DFT-LDA run on famatinite Cu3SbS4 (space group I-42m) finished: unit cell volume = 300.1 Å³, number of formula units Z = 2
HSE06 hybrid DFT run on Nd2Ni2GeSi (space group P-6m2) finished: unit cell volume = 118.4 Å³, number of atoms in the cell = 6
PBE+D3 run on DyFeO3 (space group Pnma) finished: unit cell volume (20 atoms) = 224.0 Å³
r2SCAN+U+rVV10 run on pakhomovskyite (Co3(PO4)2·8H2O) finished: unit cell volume = 583.1 Å³, number of formula units Z = 2
BLYP run on CSi3 (space group P3m1) finished: unit cell volume = 62.57 Å³, number of atoms in the cell = 4
r2SCAN meta-GGA run on PtCo2PdGe2 (space group Amm2) finished: unit cell volume = 167.0 Å³, number of formula units Z = 2
PET-OMat-S (machine-learned potential) run on In2Hg2Sr (space group I4/mmm) finished: unit cell volume (10 atoms) = 285.5 Å³
r2SCAN meta-GGA run on HfAg2F7 (space group C2/c) finished: unit cell volume (Z = 4) = 476.4 Å³
r2SCAN+U run on Mo2ScNa3O6 (space group C2/m) finished: unit cell volume = 279.6 Å³, number of atoms in the cell = 24
PET-MAD-S 1.6 (machine-learned potential) run on AuAgK2Rb2Sb2 (space group Pm) finished: unit cell volume = 574.5 Å³, number of formula units Z = 2
EAM (force field) run on AlNi2Pt6 (space group C2/m) finished: unit cell volume = 252.8 Å³, number of formula units Z = 2, volume per atom = 14.04 Å³
PBE+U run on bismuth iron oxide (space group Pbam) finished: unit cell volume (Z = 4) = 271.2 Å³
DFT (PBE) run on WTa2Ge6 (space group C222) finished: unit cell volume (18 atoms) = 290.0 Å³
MACE-MPA-0+D3(BJ) (machine-learned potential) run on lutetium sesquisulfide (space group R-3m) finished: unit cell volume (hexagonal axes) = 363.6 Å³, number of atoms in the cell = 15
r2SCAN+rVV10 run on GaAgPdHf (space group F-43m) finished: unit cell volume = 265.7 Å³, number of atoms in the cell = 16, volume per atom = 16.61 Å³
HSE06 hybrid DFT run on Nb2Mg3O8 (space group C2/m) finished: unit cell volume (Z = 2) = 306.6 Å³